Computed values

compound	symmetry	case	functional	remark	result
CaTi2WO8	C2/m	-	r2SCAN meta-GGA	-	hole effective mass along b 1.8 m0; m_h* (14° from a*) 2.2 m0; hole effective mass m_h* at 14° from [001] 2.8 m0
MnCu5Al6	Immm	-	r2SCAN meta-GGA	-	EFG tensor eigenvalue V_zz for Mn 1.78 ×10²¹ V/m²; asymmetry parameter η of the Mn EFG tensor 0.76; unsigned quadrupole coupling constant (QCC) of Mn 14.2 MHz; highest NQR transition frequency for Mn 3.90 MHz
Sr2Pd2In3	C2/m	-	r2SCAN meta-GGA	-	elastic stiffness constant C46 0.9 GPa
Cs2Ag2UTe4	C2/m	-	HSE06 hybrid DFT	-	calculated smallest direct gap 1.59 eV
Nb3SnS8	P-3m1	-	r2SCAN+rVV10	doubtful: it includes the strain energy of another functional's geometry	mixing energy relative to SnS2 and NbS2 in the P-3m1 structure 70.83 meV atom⁻¹
Bi5CuS8	C2	holes in the valence band	HSE06+SOC	-	maximum S²σ/τ at 300 K 9.4 ×10¹⁰ W/(m K² s); maximum S²σ/τ at 600 K 21 ×10¹⁰ W/(m K² s); maximum S²σ/τ at 900 K 30 ×10¹⁰ W/(m K² s)
Ba2IrZnN	P4/mmm	+2% uniaxial strain along [110], other dimensions held	N12	-	lowest Γ-point phonon frequency excluding acoustic modes (imaginary reported as negative) -37.85 cm-1
Cu2CdSnTe2S2	I-42m	random solid solution	r2SCAN+rVV10	-	average Cu–Te nearest-neighbor distance 2.58 angstrom; average Cu–S nearest-neighbor distance 2.30 angstrom; average Cd–Te nearest-neighbor distance 2.80 angstrom; average Cd–S nearest-neighbor distance 2.57 angstrom; average Sn–Te nearest-neighbor distance 2.76 angstrom; average Sn–S nearest-neighbor distance 2.48 angstrom
HfAu2	P6/mmm	-	HSE06 hybrid DFT	without LO-TO splitting	highest phonon wavenumber at q = 0 (without LO–TO splitting) 166 cm-1
ordered YSe1.75S0.25	P1	-	r2SCAN meta-GGA	-	Pugh's ductility index (B/G) 1.78; longitudinal elastic wave velocity (v_l) 4.80 km s⁻¹; sound velocity v_T (shear mode) 2.72 km s⁻¹; average speed of sound 3.03 km s⁻¹; T_Debye 318 K; minimal lattice thermal conductivity (k_min) 0.71 W/m·K
ordered SrTe0.2Se0.8	I4/m	-	r2SCAN+rVV10	-	mean vibrational wavenumber of the Sr sublattice 114 cm-1; mean vibrational wavenumber of the Te sublattice 102 cm-1; mean vibrational wavenumber of the Se sublattice 118 cm-1
Mg2La2Sb2N	I4/mmm	-	PET-OMAD-S (machine-learned potential)	-	lowest Γ-point phonon frequency excluding acoustic modes (imaginary reported as negative) 62.84 cm-1
SrAgIn	Imm2	-	r2SCAN meta-GGA	-	Im ε_inter at ħω = 0.5 eV 30; Im ε_inter at ħω = 0.75 eV 20; Im ε_inter at ħω = 1 eV 20; Im ε_inter at ħω = 1.25 eV 36; Im ε_inter at ħω = 1.5 eV 30; Im ε_inter at ħω = 2 eV 20
Ca2VO3	P-3m1	-	r2SCAN+U	-	electron effective mass in the ab plane 1.0 m0; electron effective mass along [001] 7.0 m0
BaAgSeI	R-3m	-	r2SCAN+rVV10	-	EFG tensor eigenvalue V_zz for Ag -0.53 ×10²¹ V/m²; asymmetry parameter η of the Ag EFG tensor 0.00; EFG tensor eigenvalue V_zz for Ba -1.03 ×10²¹ V/m²; asymmetry parameter η of the Ba EFG tensor 0.00; unsigned quadrupole coupling constant (QCC) of Ba 5.90 MHz; highest NQR transition frequency for Ba 2.95 MHz
LaCoSi2	R-3m	-	r2SCAN meta-GGA	-	B_0 122 GPa
Fe13Si2	P-1	-	r2SCAN meta-GGA	-	intraband plasma frequency 4.28 eV; r.m.s. Fermi speed 4.20 ×10⁵ m/s; product of electrical resistivity ρ and carrier mean free path λ 13.4 ×10⁻¹⁶ Ω m²; plasma frequency along the direction where it is lowest 4.15 eV; Drude plasma energy (maximum over directions) 4.38 eV; resistivity × MFP along the best axis 12.8 ×10⁻¹⁶ Ω m²
CaFeSbO5	C2/c	-	r2SCAN+U	-	Fe 3d PDOS per atom integrated over occupied states 5.7; band center ε_3d − E_VBM of occupied Fe states -4.98 eV; Sb 5s PDOS per atom integrated over occupied states 0.6; band center ε_5s − E_VBM of occupied Sb states -8.12 eV; Sb 5p PDOS per atom integrated over occupied states 1.0; band center ε_5p − E_VBM of occupied Sb states -4.75 eV
melt-quenched amorphous In40O60	-	substitutional iron on the indium site (Fe(In)), site-to-site average	r2SCAN meta-GGA	the same calculation in HSE06 failed its lab check; a learned potential made the glass	transition level ε(+/0) measured from the VBM 0.76 eV
Ir3Se2Te4	C2/m	(110) surface, 7.7 Å film	DFT-LDA	-	work function 5.09 eV
FeCo(110)/GdScO3(100) stack, fit 2	-	-	r2SCAN+rVV10	this method failed a lab check: work of separation	ideal work of separation (W_sep) 1.72 J/m²
CaAu2(SO4)4	C2/m	-	r2SCAN meta-GGA	-	ΔE_hull 0.0 meV atom⁻¹; cohesive energy 4.23 eV atom⁻¹; crystallographic density D_x 4.12 g cm⁻³; SOC-corrected formation energy -1.356 eV atom⁻¹
Rb2SbBr6	Fm-3m	-	r2SCAN+rVV10	-	bare Drude plasma energy 1.55 eV; lowest plasmon excitation energy 0.74 eV; interband transition threshold 2.04 eV; transparency window width above the plasmon energy 1.30 eV; fraction of incident sunlight absorbed by an opaque specimen 87 %; luminous transmittance of a 10 nm thick film 90 %
BaPd4In2	I4/mcm	-	r2SCAN meta-GGA	-	width of the hyperbolic frequency range 0.00 eV; absorptive part ε_2 of the interband dielectric function averaged from 800 to 2500 nm 27
Nb5Ru3	P4/mmm	-	r2SCAN meta-GGA	-	ΔH_f -0.21 eV atom⁻¹
Ba4GeP	P4/mmm	-	DFT (PBEsol)	-	B_0 27 GPa
GaAlS3	Pnma	neutral vacancy on the aluminum sublattice (V(Al)), cell size N_atoms = 40	optB86b-vdW	doubtful: the cell, or its vacuum, may be too small for this result	total spin magnetic moment of the cell 1.002 Bohr magnetons; highest spin moment of any atom 0.130 Bohr magnetons
Fe3Ni	Cmmm	-	r2SCAN meta-GGA	-	mean Fermi velocity ⟨v_F⟩ 3.900 10⁵ m/s; spin polarization around the Fermi energy -64.62 %; highest spin moment of any atom 2.792 Bohr magnetons; total-energy difference E − E_R-3m 14.25 meV atom⁻¹
Mo3Ni2Pt4	C2/m	-	r2SCAN meta-GGA	-	Fermi-level DOS including spin-orbit effects 0.81 per eV per atom
Ca2FeO3	P-3m1	-	PBEsol+SOC	-	highest spin moment of any atom 3.566 Bohr magnetons; maximum absolute local orbital moment 0.043 Bohr magnetons
3R-MoSe2	-	hydrogen interstitial defect (H(i)), defect formation energy minimized over growth conditions	r2SCAN+rVV10 with HSE06 band edges	-	charge-state +1 formation energy (E_F at the VB maximum) 0.91 eV; charge-state 0 formation energy (E_F at the VB maximum) 1.91 eV; charge-state -1 formation energy (E_F at the VB maximum) 3.50 eV
LaMg4Ru	Pmma	-	r2SCAN meta-GGA	-	closest La–Ru contact distance 2.38 angstrom; closest Mg–Ru contact distance 2.75 angstrom; distance between nearest magnesium atoms 2.90 angstrom